DFT results

Q: What does r²SCAN give for Al4GeO8 (C2/m)?
A: The theoretical density is 3.99 g/cm3, the ΔE vs. competing phases is 16 meV/atom and the cohesion energy is 6.11 eV atom⁻¹.
Measurements on Al4GeO8 (phase not stated) find a density of 3.63 g/cm³.

Task: estimate the r²SCAN+rVV10 result for amorphous Si66B25Zr9 oxynitride with 17% N (remark: a learned potential made the glass).
Answer: density (d) 2.532 g/cm3, Young's modulus (Y) 74.949 GPa, mean coordination of the cations 3.846, bond length (mean) 1.648 angstrom and formation energy per atom (E_form) -2.549 eV atom⁻¹

Task: estimate the r²SCAN result for Al17Mo54Ni17Zr12 metallic glass (remark: a learned potential made the glass).
Answer: density (d) 8.182 g/cm3, ⟨CN⟩ 12.498, bond length (mean) 2.827 angstrom and formation energy per atom (E_form) 0.011 eV atom⁻¹

Q: What does r²SCAN give for PdCu4AuSb (I4/mmm)?
A: The theoretical density is 10.98 g/cm3, the ΔE vs. competing phases is 50 meV/atom, the cohesion energy is 3.75 eV atom⁻¹ and the electronic density of states at the Fermi level N(E_F) is 0.29 per eV per atom.

Q: What does r²SCAN give for SnGe4O9 (C2)?
A: The theoretical density is 5.13 g/cm3, the ΔE vs. competing phases is 73 meV/atom and the cohesion energy is 4.86 eV atom⁻¹.

Q: What does r²SCAN give for Ti6NiAl (Pm-3) (+1% biaxial strain parallel to (001))?
A: The theoretical density is 4.873 g/cm3, the average nearest-neighbour interatomic distance is 2.517 angstrom, the shortest Al–neighbor distance in the first coordination shell is 2.809 angstrom, the distance from Al to its farthest first-shell neighbor is 2.846 angstrom and the strain perpendicular to the (001) plane is -0.860 %.

Task: estimate the r²SCAN+rVV10 result for Sc2MgGeP4 (P2/m).
Answer: theoretical density 3.23 g/cm3, ΔE vs. competing phases 54 meV/atom, cohesion energy 4.56 eV atom⁻¹ and electronic density of states at the Fermi level N(E_F) 0.06 per eV per atom

Task: estimate the r²SCAN result for Pt2Bi3As (Pm) (spin polarisation off).
Answer: theoretical density 12.20 g/cm3, cohesion energy 3.80 eV atom⁻¹ and electronic density of states at the Fermi level N(E_F) 0.378 per eV per atom

Task: estimate the r²SCAN+U result for Ca7Ni12WO32 (P1).
Answer: theoretical density 4.85 g/cm3 and ΔE vs. competing phases 83 meV/atom

Q: What does r²SCAN give for LiBa5Nb4O15 (R-3m)?
A: The theoretical density is 6.23 g/cm3, the ΔE vs. competing phases is 2 meV/atom, the cohesion energy is 6.34 eV atom⁻¹ and the electronic density of states at the Fermi level N(E_F) is 0.11 per eV per atom.

Q: What does r²SCAN give for Co2VN3 (Imm2)?
A: The theoretical density is 5.52 g/cm3, the ΔE vs. competing phases is 75 meV/atom, the cohesion energy is 5.13 eV atom⁻¹ and the electronic density of states at the Fermi level N(E_F) is 0.11 per eV per atom.

Task: estimate the r²SCAN+rVV10 result for amorphous Al66Si24Y10 oxide (remark: a learned potential made the glass).
Answer: density (d) 3.109 g/cm3, Young's modulus (Y) 109.520 GPa, mean coordination of the cations 4.520, bond length (mean) 1.836 angstrom and formation energy per atom (E_form) -3.200 eV atom⁻¹

Task: estimate the r²SCAN result for Ca6HfS8 (Fm-3m).
Answer: theoretical density 3.11 g/cm3, ΔE vs. competing phases -8 meV/atom and cohesion energy 5.17 eV atom⁻¹

Q: What does r²SCAN+rVV10 give for a-Ge15P15Se35Te35 (remark: a learned potential made the glass)?
A: The mass per unit volume is 4.59 g/cm3.

Q: What does r²SCAN give for tetragonal GeP?
A: The theoretical density is 4.79 g/cm3, the ΔE vs. competing phases is 103 meV/atom and the electronic density of states at the Fermi level N(E_F) is 0.20 per eV per atom.
When GeP (I4mm) is measured, the density is 4.9 g/cm³ (tetragonal high-pressure phase (distorted NaCl), quenched, X-ray density).

Q: What does r²SCAN give for InV6Se8 (P-3)?
A: The theoretical density is 5.75 g/cm3, the ΔE vs. competing phases is 53 meV/atom and the cohesion energy is 4.33 eV atom⁻¹.

Task: estimate the r²SCAN result for ordered NiPdSb0.5As0.5 (P4mm).
Answer: theoretical density 9.574 g/cm3, average nearest-neighbour interatomic distance 2.474 angstrom, cell parameter a 3.857 angstrom, c-axis length 6.142 angstrom and mean distance d_avg of the 12 nearest atoms from the Ni site 2.666 angstrom

Q: What does r²SCAN give for Cu3Si4 (I4/mmm)?
A: The theoretical density is 5.329 g/cm3, the average nearest-neighbour interatomic distance is 2.382 angstrom, the cell parameter a is 3.348 angstrom, the c-axis length is 16.85 angstrom and the avg. 1NN shell distance (Cu site) is 2.770 angstrom.

Task: estimate the GGA-PBEsol result for coesite (SiO2) (C2/c).
Answer: theoretical density 2.87 g/cm3 and ΔE vs. competing phases 21 meV/atom
As measured, it has a density of 2270 kg/m³ (α tridymite).

Task: estimate the r²SCAN result for BaZn2Si2O7 (Cmcm).
Answer: theoretical density 4.31 g/cm3, ΔE vs. competing phases -3 meV/atom and cohesion energy 5.53 eV atom⁻¹

Q: What does r²SCAN+rVV10 give for a-As35Sb6Te59 (remark: a learned potential made the glass)?
A: The density (d) is 5.508 g/cm3, the Young's modulus (Y) is 19.446 GPa, the ⟨CN⟩ is 2.503, the bond length (mean) is 2.699 angstrom and the formation energy per atom (E_form) is 0.103 eV atom⁻¹.

Q: What does r²SCAN+rVV10 give for Cu2GeTe2Se (Imm2)?
A: The theoretical density is 6.00 g/cm3, the ΔE vs. competing phases is 30 meV/atom, the cohesion energy is 3.48 eV atom⁻¹ and the electronic density of states at the Fermi level N(E_F) is 0.20 per eV per atom.

Q: What does r²SCAN+rVV10 give for RuSb3O7 (C2)?
A: The theoretical density is 6.57 g/cm3, the ΔE vs. competing phases is 199 meV/atom and the cohesion energy is 4.44 eV atom⁻¹.

Q: What does r²SCAN give for Sr3Cu2O5 (Immm)?
A: The theoretical density is 5.59 g/cm3, the ΔE vs. competing phases is 3 meV/atom and the cohesion energy is 4.90 eV atom⁻¹.

Q: What does r²SCAN give for Hf9W4B (P63/mmc)?
A: The theoretical density is 14.47 g/cm3, the ΔE vs. competing phases is 12 meV/atom, the cohesion energy is 6.98 eV atom⁻¹ and the electronic density of states at the Fermi level N(E_F) is 0.54 per eV per atom.

Q: What does r²SCAN give for BaIn2RuO6 (Pnma)?
A: The theoretical density is 6.84 g/cm3, the ΔE vs. competing phases is 115 meV/atom and the cohesion energy is 4.85 eV atom⁻¹.

Q: What does HSEsol give for Sr7PdGa16Te16Se16 (P2)?
A: The theoretical density is 5.26 g/cm3 and the ΔE vs. competing phases is 42 meV/atom.

Task: estimate the r²SCAN+rVV10 result for non-crystalline Si<sub>0.49</sub>Na<sub>0.31</sub>Ge<sub>0.14</sub>Al<sub>0.06</sub>O<sub>1.5</sub> (remark: a learned potential made the glass).
Answer: density (d) 2.700 g/cm3, Young's modulus (Y) 60.770 GPa, mean coordination of the cations 4.402, bond length (mean) 1.942 angstrom and formation energy per atom (E_form) -2.639 eV atom⁻¹

Q: What does r²SCAN+U give for CuCd3(O2)4 (P-1)?
A: The theoretical density is 6.27 g/cm3 and the ΔE vs. competing phases is 161 meV/atom.

Q: What does r²SCAN give for HoRuSi2 (P21/m)?
A: The theoretical density is 7.67 g/cm3, the ΔE vs. competing phases is 9 meV/atom and the electronic density of states at the Fermi level N(E_F) is 0.38 per eV per atom.

Task: estimate the r²SCAN result for La3Pd6Al2 (Im-3m).
Answer: theoretical density 8.13 g/cm3, ΔE vs. competing phases 35 meV/atom, cohesion energy 4.83 eV atom⁻¹ and electronic density of states at the Fermi level N(E_F) 0.38 per eV per atom

Q: What does r²SCAN give for UAu2Sn (I4/mmm)?
A: The theoretical density is 14 g/cm3.